Simulation summary

r2SCAN+rVV10 and r2SCAN gives In3PS3 (space group Pmn21) a Raman shift of the strongest line of 195 cm^-1, a strongest Raman peak area as % of total spectral area of 22, a Raman efficiency of the strongest peak of 1100 ×10⁻⁹ per cm per sr, a total Raman scattering efficiency of 5200 ×10⁻⁹ per cm per sr and an average electronic contribution to the dielectric constant of 6.32.
DFT (r2SCAN) gives MgZnO2 (space group P3m1) a Raman shift of the strongest line of 135 cm^-1, a strongest Raman peak area as % of total spectral area of 31, a Raman efficiency of the strongest peak of 17 ×10⁻⁹ per cm per sr, a total Raman scattering efficiency of 53 ×10⁻⁹ per cm per sr and an average electronic contribution to the dielectric constant of 3.44.
DFT (r2SCAN) predicts that SrLa3MgAlO8 (space group Amm2) has a Raman shift of the strongest line of 457 cm^-1, a strongest Raman peak area as % of total spectral area of 14, a Raman efficiency of the strongest peak of 35 ×10⁻⁹ per cm per sr, a total Raman scattering efficiency of 250 ×10⁻⁹ per cm per sr and an average electronic contribution to the dielectric constant of 4.25.
r2SCAN+rVV10 and r2SCAN gives CAs2O5 (space group P1) a Raman shift of the strongest line of 575 cm^-1, a strongest Raman peak area as % of total spectral area of 26, a Raman efficiency of the strongest peak of 200 ×10⁻⁹ per cm per sr, a total Raman scattering efficiency of 760 ×10⁻⁹ per cm per sr and an average electronic contribution to the dielectric constant of 3.28.
DFT (r2SCAN) gives RuSi4P4 (space group P1) a Raman shift of the strongest line of 256 cm^-1, a strongest Raman peak area as % of total spectral area of 20, a Raman efficiency of the strongest peak of 1300 ×10⁻⁹ per cm per sr, a total Raman scattering efficiency of 6400 ×10⁻⁹ per cm per sr and an average electronic contribution to the dielectric constant of 13.46.
DFT (r2SCAN) gives Ga2GeO5 (space group Pnnm) a Raman shift of the strongest line of 248 cm^-1, a strongest Raman peak area as % of total spectral area of 17, a Raman efficiency of the strongest peak of 31 ×10⁻⁹ per cm per sr, a total Raman scattering efficiency of 190 ×10⁻⁹ per cm per sr and an average electronic contribution to the dielectric constant of 3.28.
DFT (r2SCAN) gives In3GaO6 (space group Ia-3) a Raman shift of the strongest line of 509 cm^-1, a strongest Raman peak area as % of total spectral area of 37, a Raman efficiency of the strongest peak of 77 ×10⁻⁹ per cm per sr, a total Raman scattering efficiency of 210 ×10⁻⁹ per cm per sr and an average electronic contribution to the dielectric constant of 4.28.
DFT (r2SCAN) gives BaYSi4N7 (space group P63mc) a Raman shift of the strongest line of 795 cm^-1, a strongest Raman peak area as % of total spectral area of 26, a Raman efficiency of the strongest peak of 49 ×10⁻⁹ per cm per sr, a total Raman scattering efficiency of 190 ×10⁻⁹ per cm per sr and an average electronic contribution to the dielectric constant of 4.88.